Simulation summary

formula, symmetry, theory, result
orthorhombic SmCrO₃, -, DFT-r2SCAN, conventional cell volume (Z = 4) 225.6 Å³
Hf1 O9 Sr3 Zr2, "Cmmm, orthorhombic", SevenNet-l3i5 (machine-learned potential), unit cell volume (Z = 2) 437.8 Å³
Sn2PtSe6, P-31m, rVV10, conventional cell volume 231.3 Å³; number of atoms in the cell 9
O4 S1 Zn1, "F4̄3m, cubic", DFT-r2SCAN, conventional cell volume (24 atoms) 472.6 Å³; volume per atom 19.69 Å³